Calculated properties

We ran PET-OMAD-S (machine-learned potential) on MoPd (#51) and found that its polycrystalline shear modulus in the Voigt-Reuss-Hill approximation is 104.3 GPa, its E_Hill is 274.5 GPa, its Poisson's ratio from the Hill-averaged bulk and shear moduli is 0.316, its isotropic aggregate V_P is 5.824 km/s, its polycrystalline shear wave velocity is 3.019 km/s and its elastic Debye temperature θ_D is 410.8 K.
We ran PET-OMAD-S (machine-learned potential) on MgZrAuAg (#216) and found that its polycrystalline shear modulus in the Voigt-Reuss-Hill approximation is 34.43 GPa, its E_Hill is 93.32 GPa, its C11 is 133.1 GPa, its C12 is 94.76 GPa, its C44 is 50.96 GPa and its Poisson's ratio from the Hill-averaged bulk and shear moduli is 0.355.
When YSc3P4 (Pm-3m) is calculated with DFT (r2SCAN), the polycrystalline shear modulus in the Voigt-Reuss-Hill approximation is 67.94 GPa, the E_Hill is 165.5 GPa, the largest normal-mode wavenumber at the simulation cell's Brillouin-zone center is 348.3 cm-1, the mixing energy relative to ScP and YP in the Fm-3m structure is 41.73 meV atom⁻¹, the Poisson's ratio from the Hill-averaged bulk and shear moduli is 0.218 and the isotropic aggregate V_P is 7.217 km/s.
We ran DFT-PBEsol on Zn4Hf3SnO12 (#2) and found that its polycrystalline shear modulus in the Voigt-Reuss-Hill approximation is 85.29 GPa, its E_Hill is 222.1 GPa, its largest normal-mode wavenumber at the simulation cell's Brillouin-zone center is 736.5 cm-1, its Poisson's ratio from the Hill-averaged bulk and shear moduli is 0.302, its isotropic aggregate V_P is 6.042 km/s and its polycrystalline shear wave velocity is 3.218 km/s.
When ordered Sn0.375Ge0.625Se (#8) is calculated with PET-MAD-S 1.6 (machine-learned potential) (remark: doubtful: it relaxed to a cell whose proportions differ from the given one's by over 8%), the polycrystalline shear modulus in the Voigt-Reuss-Hill approximation is 20.13 GPa, the E_Hill is 49.61 GPa, the Poisson's ratio from the Hill-averaged bulk and shear moduli is 0.232, the isotropic aggregate V_P is 3.233 km/s, the polycrystalline shear wave velocity is 1.910 km/s and the elastic Debye temperature θ_D is 214.3 K.
When Ag2CdSiTe4 (#39) is calculated with PET-OMat-S (machine-learned potential), the polycrystalline shear modulus in the Voigt-Reuss-Hill approximation is 11.74 GPa, the E_Hill is 31.67 GPa, the largest normal-mode wavenumber at the simulation cell's Brillouin-zone center is 332.4 cm-1, the total energy with respect to the I-42m-ordered phase is 58.00 meV atom⁻¹, the Poisson's ratio from the Hill-averaged bulk and shear moduli is 0.349 and the isotropic aggregate V_P is 3.036 km/s.
When FrFeF6 (#148) is calculated with DFT-PBEsol, the polycrystalline shear modulus in the Voigt-Reuss-Hill approximation is 5.03 GPa, the E_Hill is 12.81 GPa, the C11 is 17.37 GPa, the C12 is 3.96 GPa, the C13 is 4.01 GPa and the C33 is 28.62 GPa.
When SrPtGa3 (I4mm) is calculated with PET-OMAD-S (machine-learned potential), the polycrystalline shear modulus in the Voigt-Reuss-Hill approximation is 28.52 GPa, the E_Hill is 75.72 GPa, the C11 is 104.6 GPa, the C12 is 42.28 GPa, the C13 is 62.98 GPa and the C33 is 123.9 GPa.
When CsAuTe3 (#15) is calculated with PET-OMat-S (machine-learned potential), the polycrystalline shear modulus in the Voigt-Reuss-Hill approximation is 6.22 GPa, the E_Hill is 15.79 GPa, the largest normal-mode wavenumber at the simulation cell's Brillouin-zone center is 176.8 cm-1, the Poisson's ratio from the Hill-averaged bulk and shear moduli is 0.271, the isotropic aggregate V_P is 1.840 km/s and the polycrystalline shear wave velocity is 1.032 km/s.
We ran MACE-MPA-0 (machine-learned potential) on Ti2PtAg (#123) and found that its polycrystalline shear modulus in the Voigt-Reuss-Hill approximation is 36.30 GPa, its E_Hill is 100.7 GPa, its C11 is 173.3 GPa, its C12 is 121.9 GPa, its C13 is 143.8 GPa and its C33 is 197.5 GPa.
We ran MACE-MPA-0 (machine-learned potential) on MgPb2SnSe2S2 (#8) (1 + 1 superlattice) and found that its polycrystalline shear modulus in the Voigt-Reuss-Hill approximation is 21.45 GPa, its E_Hill is 55.66 GPa, its largest normal-mode wavenumber at the simulation cell's Brillouin-zone center is 204.7 cm-1, its Poisson's ratio from the Hill-averaged bulk and shear moduli is 0.297, its isotropic aggregate V_P is 3.447 km/s and its polycrystalline shear wave velocity is 1.851 km/s.
When C4HAs5 (#14) is calculated with rVV10, the polycrystalline shear modulus in the Voigt-Reuss-Hill approximation is 22.97 GPa, the E_Hill is 55.10 GPa and the Poisson's ratio from the Hill-averaged bulk and shear moduli is 0.199.
We ran SevenNet-l3i5 (machine-learned potential) on LiNbO3-type MgTiO3 (R3c) and found that its polycrystalline shear modulus in the Voigt-Reuss-Hill approximation is 65.15 GPa, its E_Hill is 171.3 GPa, its C11 is 283.6 GPa, its C12 is 124.1 GPa, its C13 is 86.61 GPa and its C33 is 238.0 GPa.
When YZnGa (P63mc) is calculated with PET-OMAD-S (machine-learned potential), the polycrystalline shear modulus in the Voigt-Reuss-Hill approximation is 55.19 GPa, the E_Hill is 133.3 GPa, the C11 is 154.5 GPa, the C12 is 50.87 GPa, the C13 is 40.86 GPa and the C33 is 117.9 GPa.
We ran DFT-PBEsol on Cs2NaAuO (#123) and found that its polycrystalline shear modulus in the Voigt-Reuss-Hill approximation is 11.08 GPa, its E_Hill is 28.02 GPa, its C11 is 40.08 GPa, its C12 is 7.11 GPa and its C13 is 8.74 GPa.
We ran PET-OMat-S (machine-learned potential) on MgZn7Si4 (P-43m) and found that its polycrystalline shear modulus in the Voigt-Reuss-Hill approximation is 20.13 GPa, its E_Hill is 54.57 GPa, its largest normal-mode wavenumber at the simulation cell's Brillouin-zone center is 324.6 cm-1, its mixing energy relative to Mg2Si and Zn2Si in the Fm-3m structure is 7.853 meV atom⁻¹, its Poisson's ratio from the Hill-averaged bulk and shear moduli is 0.356 and its isotropic aggregate V_P is 4.401 km/s.
When Bi2CrAlO6 (R3) is calculated with SevenNet-l3i5 (machine-learned potential), the polycrystalline shear modulus in the Voigt-Reuss-Hill approximation is 64.09 GPa, the E_Hill is 163.0 GPa, the C11 is 239.6 GPa, the C12 is 108.0 GPa, the C13 is 56.53 GPa and the C33 is 177.3 GPa.
When Y3Hf2ZrP6 (#12) is calculated with PET-MAD-S 1.6 (machine-learned potential), the polycrystalline shear modulus in the Voigt-Reuss-Hill approximation is 64.42 GPa, the E_Hill is 160.7 GPa, the largest normal-mode wavenumber at the simulation cell's Brillouin-zone center is 330.9 cm-1, the mixing energy relative to YHfP2 and YZrP2 in the R-3m structure is -0.932 meV atom⁻¹, the Poisson's ratio from the Hill-averaged bulk and shear moduli is 0.248 and the isotropic aggregate V_P is 5.584 km/s.
We ran PET-OMAD-S (machine-learned potential) on LuCuO2 (P63/mmc) and found that its polycrystalline shear modulus in the Voigt-Reuss-Hill approximation is 46.13 GPa, its E_Hill is 123.4 GPa, its C11 is 197.6 GPa, its C12 is 34.05 GPa, its C13 is 93.57 GPa and its C33 is 406.7 GPa.
We ran PET-OMat-S (machine-learned potential) on Mn2AuCuN (#123) and found that its polycrystalline shear modulus in the Voigt-Reuss-Hill approximation is 58.05 GPa, its E_Hill is 150.3 GPa, its Poisson's ratio from the Hill-averaged bulk and shear moduli is 0.295, its isotropic aggregate V_P is 4.397 km/s, its polycrystalline shear wave velocity is 2.372 km/s and its elastic Debye temperature θ_D is 340.8 K.
When YAlCO (#166) is calculated with DFT-PBEsol, the polycrystalline shear modulus in the Voigt-Reuss-Hill approximation is 108.7 GPa, the E_Hill is 266.6 GPa, the C11 is 311.6 GPa, the C12 is 76.65 GPa and the C13 is 103.2 GPa.
We ran SevenNet-0 (machine-learned potential) on BaZn2O3 (#71) and found that its polycrystalline shear modulus in the Voigt-Reuss-Hill approximation is 43.14 GPa, its E_Hill is 114.4 GPa, its Poisson's ratio from the Hill-averaged bulk and shear moduli is 0.326, its isotropic aggregate V_P is 5.141 km/s, its polycrystalline shear wave velocity is 2.614 km/s and its elastic Debye temperature θ_D is 363.1 K.
When TaNi2Si2 (#139) is calculated with MACE-MPA-0 (machine-learned potential), the polycrystalline shear modulus in the Voigt-Reuss-Hill approximation is 45.88 GPa, the E_Hill is 126.0 GPa, the C11 is 184.1 GPa, the C12 is 164.6 GPa, the C13 is 137.0 GPa and the C33 is 251.7 GPa.
When Ag2HgSiSe4 (#31) is calculated with PET-OMAD-S (machine-learned potential), the polycrystalline shear modulus in the Voigt-Reuss-Hill approximation is 14.00 GPa, the E_Hill is 38.54 GPa, the Poisson's ratio from the Hill-averaged bulk and shear moduli is 0.376, the isotropic aggregate V_P is 3.346 km/s, the polycrystalline shear wave velocity is 1.490 km/s and the elastic Debye temperature θ_D is 171.1 K.